First-principles data

a-As–Se (28 at.% As and 72 at.% Se) by r²SCAN+rVV10 (remark: a learned potential made the glass) => electronic dielectric constant 7.95, static dielectric constant 11.1
a-Ti₀.₆₅Hf₀.₂₅Y₀.₁Ox by r²SCAN+rVV10 (remark: a learned potential made the glass) => electronic dielectric constant 5.01, static dielectric constant 25.4
a-Sn–Ge–Se (5 at.% Sn, 38 at.% Ge and 57 at.% Se) by r²SCAN+rVV10 (remark: a learned potential made the glass) => electronic dielectric constant 9.31, static dielectric constant 19.4
amorphous zirconium titanium oxide (Ti/(Zr+Ti) = 0.23) by r²SCAN+rVV10 (remark: a learned potential made the glass) => electronic dielectric constant 5.06, static dielectric constant 25.8
a-Si-Al-O-N (cation ratio Si:Al = 53:47, N/(N+O) = 0.22) by r²SCAN+rVV10 (remark: a learned potential made the glass) => electronic dielectric constant 2.86, static dielectric constant 7.30
a-Zn₀.₄₆Si₀.₃Ga₀.₂₄Ox by r²SCAN+rVV10 (remark: a learned potential made the glass) => electronic dielectric constant 3.09, static dielectric constant 8.66
a-SiBCH (atomic ratio Si:B:C:H = 8:23:43:26, 2.093 g/cm3) by r²SCAN+rVV10 (remark: a learned potential made the glass) => electronic dielectric constant 7.39, static dielectric constant 10.5
a-Si–Te–Se (33 at.% Si, 49 at.% Te and 18 at.% Se) by r²SCAN+rVV10 (remark: a learned potential made the glass) => electronic dielectric constant 7.31, static dielectric constant 10.9
a-Al-Si-O-N (cation ratio Al:Si = 80:20, N/(N+O) = 0.5) by r²SCAN+rVV10 (remark: a learned potential made the glass) => electronic dielectric constant 3.48, static dielectric constant 9.06
a-Al₀.₃₂B₀.₃₁Si₀.₂₅Zr₀.₁₂Ox by r²SCAN+rVV10 (remark: a learned potential made the glass) => electronic dielectric constant 2.56, static dielectric constant 6.20
amorphous Al61Si23Y16 oxide by r²SCAN+rVV10 (remark: a learned potential made the glass) => electronic dielectric constant 2.77, static dielectric constant 8.35
a-La₀.₇₄Al₀.₁₅Zr₀.₀₆Hf₀.₀₅Ox by r²SCAN+rVV10 (remark: a learned potential made the glass) => electronic dielectric constant 4.14, static dielectric constant 26.6